{"compound": "silver(II) fluoride", "space_group": "Cmce, No. 64", "method": "r²SCAN+D3(BJ)", "unit cell volume (Z = 4) [Å³]": 165.9}
{"compound": "silver nickel fluoride Ag2NiF6", "space_group": "I-4, No. 82", "method": "r²SCAN+U", "unit cell volume [Å³]": 247.7, "number of formula units Z": 2, "volume per atom [Å³]": 13.76}
{"compound": "Ir4In3Pb3", "space_group": "P2/m", "method": "r²SCAN", "unit cell volume [Å³]": 207.0, "number of formula units Z": 1}
{"compound": "intermetallic AlTaNi2", "space_group": "P4/mmm, No. 123", "method": "HSEsol", "unit cell volume (Z = 1) [Å³]": 50.08}
{"compound": "intermetallic Nb3Mn8Ir", "space_group": "P3m1, No. 156", "method": "r²SCAN", "unit cell volume (Z = 1) [Å³]": 171.4}
{"compound": "strontium lead tin oxide SrPbSn2O6", "space_group": "I4mm, No. 107", "method": "PBE", "unit cell volume (Z = 2) [Å³]": 282.5}
{"compound": "CaF2", "space_group": "Fm-3m", "method": "PBEsol", "unit cell volume [Å³]": 159.3, "number of atoms in the cell": 12}
{"compound": "monoclinic indium germanate", "method": "GAM", "unit cell volume (22 atoms) [Å³]": 298.2, "volume per atom [Å³]": 13.56}
{"compound": "intermetallic CrRh3", "space_group": "P63/mmc, No. 194", "method": "r²SCAN", "unit cell volume [Å³]": 108.0, "number of formula units Z": 2}
{"compound": "Bi2Ti5Sn17O48", "space_group": "C2", "method": "r²SCANh", "unit cell volume [Å³]": 1708, "number of formula units Z": 2}
{"compound": "magnesium aluminum boride MgAlB4", "space_group": "P6/mmm, No. 191", "method": "TM", "unit cell volume (6 atoms) [Å³]": 52.51, "volume per atom [Å³]": 8.751}
{"compound": "barium lead tantalum oxide Ba3PbTa2O9", "space_group": "P-3m1, No. 164", "method": "r²SCAN", "unit cell volume [Å³]": 237.8, "number of formula units Z": 1}